Crystal, Theory, Remark, Calculated band gap (tail states included) [eV]
81.7SiO2-7.7La2O3-7.1Y2O3-3.6Sc2O3 glass (mol%), hybrid DFT (HSE06), a learned potential made the glass, 5.791
amorphous Si92Y8 oxide, hybrid DFT (HSE06), a learned potential made the glass, 6.245
amorphous Si63Mg24La13 oxynitride with 38% N, hybrid DFT (HSE06), a learned potential made the glass, 4.354
amorphous Al50Mg33La12Si5 oxide, hybrid DFT (HSE06), a learned potential made the glass, 4.91